## tetragonal Si5H8Cl4 (I-4)
r²SCAN+rVV10 results
enthalpy of formation: -0.42 eV per atom

## KAgTiBr6 (P-31c)
r²SCAN+rVV10 results
electron band mass: 4.60 m0

## monoclinic BaMoO4 (barium molybdate) (P2_1/m), point defect F_O, 2e site, x = 0.36, y = 0.25, z = 0.01, in the growth limit that most favours the defect
r²SCAN with HSE06 band edges results
remark: further charges may be stable
formation energy with the Fermi level at midgap: 0.34 eV

## monoclinic In2Te5 (diindium pentatelluride) (C2/m)
r²SCAN+rVV10 results
convex hull distance ΔE_hull: 0.0 meV atom⁻¹
E_coh: 2.85 eV per atom
crystallographic density Dx: 5.94 g/cm³
E_form (SOC): -0.301 eV per atom
experiment: In2Te5 (phase not stated): formation enthalpy = -175.3 kJ/mol, or -0.2596 eV/atom (298.15 K)

## trigonal MnPtTeO6 (P-31c)
r²SCAN+U results
energy separation to the next valence band of the same spin: 0.00 eV

## hexagonal BaNiAl9 (P6_3/mmc)
r2SCAN results
Ba-5d N(EF) per eV per Ba atom: 0.42
Ni-3d N(EF) per eV per Ni atom: 0.26
Al-3p N(EF) per eV per Al atom: 0.20

## CdAlRhO4 (P4122)
r2SCAN results
E(VB) − E(VB−1): 0.00 eV

## rhombohedral Hf2GaAl3 (R-3m)
r2SCAN results
Hf-5d N(EF) per eV per Hf atom: 0.56
Ga-4s N(EF) per eV per Ga atom: 0.010
Ga-4p N(EF) per eV per Ga atom: 0.039
Al-3p N(EF) per eV per Al atom: 0.027

## orthorhombic SrHfO3 (strontium hafnate) (Cmcm), (010) facet, terminated by O over Hf2O2, from the bulk band edges
HSE06 results
surface electron affinity: 0.95 eV

## monoclinic C12H16FeN2O8 (C2/m)
r²SCAN+rVV10 results
bulk/shear modulus ratio: 2.96
speed of longitudinal sound waves: 4.06 km/s
transverse acoustic velocity: 1.96 km/s
mean sound speed: 2.20 km/s
Debye characteristic temperature: 317 K
minimum lattice contribution to the thermal conductivity: 1.0 W/(m·K)

## rhombohedral CdHgS2 (R3m), (10-10) in-plane biaxial strain of +1.5%
Stillinger-Weber (force field) results
volume: 25.4 Å³/atom

## tetragonal K2NaZnF6 (I4/m)
MS-PBEl results
remark: doubtful: it includes the strain energy of another functional's geometry
enthalpy of formation: -2.30 eV per atom